crystal	space group	method	Fermi-level DOS projected onto Pd 4d orbitals (per eV per Pd atom)	Fermi-level DOS projected onto Bi 6s orbitals (per eV per Bi atom)	Fermi-level DOS projected onto Bi 6p orbitals (per eV per Bi atom)
Mg2Pd3Bi2	R3m	r2SCAN	0.25	0.035	0.64